scheelite-type YVO4, at 600 K by r2SCAN -> phonon thermal conductivity 4.0 W/m·K, isotope-pure lattice thermal conductivity (LTC) 4.0 W/m·K, lattice thermal conductivity κL for 100 nm grains 3.4 W/m·K, lattice component of thermal diffusivity 1.2 mm²/s, constant-volume heat capacity 3.20 MJ/(m³ K), heat-capacity-weighted anharmonic linewidth-to-frequency ratio in percent 3.3
HfMoSi4 in P4/mmm by PET-MAD-S 1.6 (machine-learned potential) -> polycrystalline shear modulus in the Voigt-Reuss-Hill approximation 111.3 GPa, Young's modulus E in the Hill approximation 268.7 GPa, C11 247.7 GPa, C12 124.0 GPa, C13 80.75 GPa, C33 309.1 GPa